DFT results

Crystal, Space group, Theory, Remark, Total spin moment [μB per formula unit]
monoclinic LiZnBO₃, Cc, r²SCAN, -, 0.00
hexagonal AgF₃, P6₁22, r²SCAN, -, 0.00
tetragonal CoPd₂Ni₂, I4mm, PBEsol, another spin order may be lower, 3.77
monoclinic AgNO₃, P2₁/m, r²SCAN, -, 0.00